SrMnN₃ in Cmcm was studied in DFT-r2SCAN, where its energy above the hull (EAH) equals 65 meV per atom, its cohesive energy (E_coh) equals 4.49 eV atom⁻¹, its DOS at EF equals 0.26 per eV per atom, its bare Sommerfeld coefficient equals 3.10 mJ/(mol K²) and its calculated density equals 4.50 g/cm^3. Within DFT-r2SCAN, BaAu₂In₂ in I4/mmm is found to have an energy above the hull (EAH) of 10 meV per atom, a cohesive energy (E_coh) of 3.38 eV atom⁻¹, a DOS at EF of 0.60 per eV per atom, a bare Sommerfeld coefficient of 7.10 mJ/(mol K²), a calculated density of 9.63 g/cm^3 and a DFT+SOC formation energy of -0.658 eV atom⁻¹. Zr₃ScFe₂Pd₂ in I4mm was studied in PBEsol+DMFT, where its electronic specific heat coefficient Cel/T equals 33.376 mJ/(mol K²). Within PBEsol+DMFT, Pd₂Co₃In₃ in P6̄2m (fixed Pd₂Au₃In₃ cell) is found to have an electronic specific heat coefficient Cel/T of 162.48 mJ/(mol K²). Within DFT-r2SCAN, ScZr₄P₅ in I4/mmm is found to have an energy above the hull (EAH) of 29 meV per atom, a cohesive energy (E_coh) of 5.93 eV atom⁻¹, a DOS at EF of 0.41 per eV per atom, a bare Sommerfeld coefficient of 9.8 mJ/(mol K²) and a calculated density of 5.06 g/cm^3. GaRhSe₃ in Pnma was studied in r2SCAN+rVV10, where its phonon entropy Sph(50 K) equals 17.5 J/(mol K), its phonon entropy Sph(100 K) equals 54.5 J/(mol K), its phonon entropy Sph(200 K) equals 119.5 J/(mol K), its phonon entropy Sph(298 K) equals 164.5 J/(mol K), its phonon entropy Sph(600 K) equals 248.5 J/(mol K) and its phonon entropy Sph(1000 K) equals 311.5 J/(mol K). Within r2SCAN+rVV10, TaTeS in P2₁/m is found to have an energy above the hull (EAH) of 81 meV per atom, a cohesive energy (E_coh) of 5.41 eV atom⁻¹, a DOS at EF of 0.47 per eV per atom, a bare Sommerfeld coefficient of 3.36 mJ/(mol K²), a calculated density of 7.71 g/cm^3 and a DFT+SOC formation energy of -0.768 eV atom⁻¹. Within r2SCAN+U, SrMnSeO₆ in P312 is found to have a CV at 50 K of 21.6 J/(mol K), a CV at 100 K of 56.7 J/(mol K), a CV at 200 K of 118.8 J/(mol K), a CV at 298 K of 159.3 J/(mol K), a CV at 600 K of 203.4 J/(mol K) and a CV at 1000 K of 216.9 J/(mol K). Within PBEsol+DMFT, NbFe₄Co in F4̄3m is found to have an electronic specific heat coefficient Cel/T of 125.10 mJ/(mol K²). TiTaAlN in P6̄m2 was studied in DFT-r2SCAN, where its energy above the hull (EAH) equals 99 meV per atom, its cohesive energy (E_coh) equals 6.29 eV atom⁻¹, its DOS at EF equals 0.39 per eV per atom, its bare Sommerfeld coefficient equals 3.68 mJ/(mol K²), its calculated density equals 8.35 g/cm^3 and its DFT+SOC formation energy equals -1.038 eV atom⁻¹. Within DFT-r2SCAN, BaCa₃Ni in Pm3̄m is found to have an energy above the hull (EAH) of 40 meV per atom, a cohesive energy (E_coh) of 2.60 eV atom⁻¹, a DOS at EF of 0.59 per eV per atom, a bare Sommerfeld coefficient of 6.90 mJ/(mol K²) and a calculated density of 2.81 g/cm^3. perovskite NdRhO₃ was studied in DFT-r2SCAN, where its CV at 50 K equals 15.5 J/(mol K), its CV at 100 K equals 41.5 J/(mol K), its CV at 200 K equals 79.0 J/(mol K), its CV at 298 K equals 98.5 J/(mol K), its CV at 600 K equals 117.0 J/(mol K) and its CV at 1000 K equals 122.0 J/(mol K). Within DFT-r2SCAN, HfZrIrCu in F4̄3m is found to have an energy above the hull (EAH) of 76 meV per atom, a cohesive energy (E_coh) of 6.34 eV atom⁻¹, a DOS at EF of 0.71 per eV per atom, a bare Sommerfeld coefficient of 6.72 mJ/(mol K²), a calculated density of 12.55 g/cm^3 and a DFT+SOC formation energy of -0.581 eV atom⁻¹. Mg2AuZn3 in R-3m was studied in DFT-r2SCAN, where its energy above the hull (EAH) equals 0.0 meV per atom, its cohesive energy (E_coh) equals 2.18 eV atom⁻¹, its DOS at EF equals 0.22 per eV per atom, its bare Sommerfeld coefficient equals 3.12 mJ/(mol K²), its calculated density equals 7.39 g/cm^3 and its DFT+SOC formation energy equals -0.309 eV atom⁻¹. Bi2TeS2 in R3m was studied in r2SCAN+rVV10, where its CV at 50 K equals 58.5 J/(mol K), its CV at 100 K equals 95.0 J/(mol K), its CV at 200 K equals 115.5 J/(mol K), its CV at 298 K equals 120.5 J/(mol K), its CV at 600 K equals 123.5 J/(mol K) and its CV at 1000 K equals 124.5 J/(mol K). Within r2SCAN+rVV10, Y₄AsTe₃ in I4/mmm is found to have an energy above the hull (EAH) of 56 meV per atom, a cohesive energy (E_coh) of 5.12 eV atom⁻¹, a DOS at EF of 0.41 per eV per atom, a bare Sommerfeld coefficient of 7.76 mJ/(mol K²), a calculated density of 6.05 g/cm^3 and a DFT+SOC formation energy of -1.620 eV atom⁻¹.